Calculated properties

With WC, we obtain for monoclinic Pb₂RuSnO₆ [C2/m] (remark: another spin order may be lower) a total magnetic moment per formula unit of 2.00 μB.